Simulation summary

Task: estimate the Stillinger-Weber (force field) result for Cd6S2Se5Zn (R3m, #160).
Answer: lowest zone-centre optic mode frequency (negative when imaginary) 30.47 cm^-1

Task: estimate the BEEF-vdW result for AsBaCaF (P4/nmm, #129).
Answer: lowest zone-centre optic mode frequency (negative when imaginary) 31.79 cm^-1

Q: What does GGA-PBEsol give for GeKSb (R3m, #160)?
A: The lowest zone-centre optic mode frequency (negative when imaginary) is 84.08 cm^-1.

Q: What does PET-OMat-S (machine-learned potential) give for CdAu2Sn (Fm-3m)?
A: The lowest zone-centre optic mode frequency (negative when imaginary) is 54.13 cm^-1.

Task: estimate the r²SCAN result for PdSi2 (Fm-3m, #225) (at the lattice parameters of NiSi2).
Answer: lowest zone-centre optic mode frequency (negative when imaginary) 368.4 cm^-1

Task: estimate the GGA-PBEsol result for CsLiSe (P4/nmm, #129).
Answer: lowest zone-centre optic mode frequency (negative when imaginary) 55.42 cm^-1, mean electronic dielectric constant ε∞ 4.603, long-wavelength refractive index n∞ averaged over polarisation directions 2.146 and signed birefringence (nε − nω) -0.074

Q: What does PET-OMAD-S (machine-learned potential) give for TaMo5 (Cmmm) (-1% biaxial strain in the (001) plane)?
A: The lowest zone-centre optic mode frequency (negative when imaginary) is 155.1 cm^-1.

Q: What does GGA-PBEsol give for titanite-type CaGe2O5 (C2/c) (+1% biaxial strain in the (001) plane)?
A: The lowest zone-centre optic mode frequency (negative when imaginary) is 79.50 cm^-1, the mean electronic dielectric constant ε∞ is 3.897 and the long-wavelength refractive index n∞ averaged over polarisation directions is 1.974.

Task: estimate the GAM result for zinc-blende indium antimonide (uniaxial strain ∥ [110]: +2.4%).
Answer: lowest zone-centre optic mode frequency (negative when imaginary) 148.5 cm^-1

Task: estimate the SevenNet-0 (machine-learned potential) result for AlBa2BiO6 (Fm-3m, #225).
Answer: lowest zone-centre optic mode frequency (negative when imaginary) 117.4 cm^-1

Task: estimate the LDA result for hcp platinum (P6_3/mmc, #194).
Answer: lowest zone-centre optic mode frequency (negative when imaginary) 29.34 cm^-1

Task: estimate the PET-OMat-S (machine-learned potential) result for CsHgNaS2 (I-4m2, #119).
Answer: lowest zone-centre optic mode frequency (negative when imaginary) 32.74 cm^-1

Task: estimate the HSE result for AlCo2Si (Fm-3m, #225) (biaxial ε∥ = +0.8%, (110) plane).
Answer: lowest zone-centre optic mode frequency (negative when imaginary) 247.3 cm^-1

Task: estimate the HSE result for WPd2Ag (P4/mmm) (+1.5% biaxial strain in the (001) plane).
Answer: lowest zone-centre optic mode frequency (negative when imaginary) 91.07 cm^-1

Q: What does GGA-PBEsol give for Hg2P2Yb (P-3m1, #164)?
A: The lowest zone-centre optic mode frequency (negative when imaginary) is 49.67 cm^-1.

Q: What does PET-OMAD-S (machine-learned potential) give for Ir2TaTi3 (Cmmm, #65)?
A: The lowest zone-centre optic mode frequency (negative when imaginary) is 95.74 cm^-1.

Q: What does GGA-PBEsol give for AlCsS2 (C2/c, #15)?
A: The lowest zone-centre optic mode frequency (negative when imaginary) is 36.04 cm^-1, the mean electronic dielectric constant ε∞ is 3.620 and the long-wavelength refractive index n∞ averaged over polarisation directions is 1.903.

Q: What does GGA-PBEsol give for GaPSSe3 (P1) (+1.5% biaxial strain in the (001) plane)?
A: The lowest zone-centre optic mode frequency (negative when imaginary) is 52.66 cm^-1, the mean electronic dielectric constant ε∞ is 7.259 and the long-wavelength refractive index n∞ averaged over polarisation directions is 2.694.

Q: What does vdW-DF-cx give for Ca2IrCdC (P4/mmm)?
A: The lowest zone-centre optic mode frequency (negative when imaginary) is 19.12 cm^-1.

Task: estimate the r²SCAN result for C2Ge5HfSi6 (R3m, #160).
Answer: lowest zone-centre optic mode frequency (negative when imaginary) 38.55 cm^-1

Q: What does GGA-PBEsol give for Sc2MnIr2Sn (P-3m1)?
A: The lowest zone-centre optic mode frequency (negative when imaginary) is 87.46 cm^-1.

Q: What does PET-OMat-S (machine-learned potential) give for Al5AsPSb3 (R3m, #160)?
A: The lowest zone-centre optic mode frequency (negative when imaginary) is 39.99 cm^-1.

Task: estimate the r²SCAN result for L12 TiNi3 (Pm-3m).
Answer: lowest zone-centre optic mode frequency (negative when imaginary) 204.5 cm^-1, electron-phonon interaction constant lambda 0.083 and average distance an electron travels between collisions at 300 K 37.93 nm

Q: What does GGA-PBEsol give for LaAgO2 (P63/mmc)?
A: The lowest zone-centre optic mode frequency (negative when imaginary) is 25.70 cm^-1.

Q: What does HSE give for LaCo2Al (R-3m)?
A: The lowest zone-centre optic mode frequency (negative when imaginary) is 62.83 cm^-1.

Task: estimate the LC-ωPBE result for CdBeZn2S4 (P3m1) (on the lattice of MgBeZn2S4).
Answer: lowest zone-centre optic mode frequency (negative when imaginary) 44.12 cm^-1

Q: What does GGA-PBEsol give for BSb2Sc4 (I4/mmm, #139)?
A: The lowest zone-centre optic mode frequency (negative when imaginary) is 90.16 cm^-1.

Q: What does HSE06+D3(BJ) give for Hf2PtS5Se (P3m1, #156) (uniaxial strain ∥ [1-100]: +1%)?
A: The lowest zone-centre optic mode frequency (negative when imaginary) is 26.87 cm^-1.

Q: What does GGA-PBEsol give for BaSrAsSbO6 (Cm)?
A: The lowest zone-centre optic mode frequency (negative when imaginary) is 33.27 cm^-1, the mean electronic dielectric constant ε∞ is 6.658 and the long-wavelength refractive index n∞ averaged over polarisation directions is 2.580.

Task: estimate the HSE12+SOC result for Al2Cd (Fm-3m, #225).
Answer: lowest zone-centre optic mode frequency (negative when imaginary) 192.2 cm^-1

Q: What does r²SCAN give for orthorhombic magnesium silicon nitride (uniaxial strain ∥ [100]: -1.2%)?
A: The lowest zone-centre optic mode frequency (negative when imaginary) is 223.8 cm^-1, the mean electronic dielectric constant ε∞ is 4.073 and the long-wavelength refractive index n∞ averaged over polarisation directions is 2.018.

Task: estimate the PET-OMat-S (machine-learned potential) result for CsErS2 (R-3m, #166).
Answer: lowest zone-centre optic mode frequency (negative when imaginary) 51.38 cm^-1